We ran HISS on Ti₂BiAs₃ [Fmm2] and found that its density of states within about 0.4 eV of the Fermi level is 0.165 states/eV per atom.